DFT results

| compound | space group | system | method | volume [Å^3/atom] |
|---|---|---|---|---|
| stannite Ag2CdSnS4 | - | - | r2SCAN+rVV10 | 24.2 |
| La4RuIr | Cmmm | - | r2SCAN+SOC | 32.9 |
| TaAl | P213 | - | PET-OMat-S (machine-learned potential) | 17.3 |
| TiNbVW | F-43m | biaxial ε_∥ = -0.75%, (001) plane | DFT-r2SCAN | 15.8 |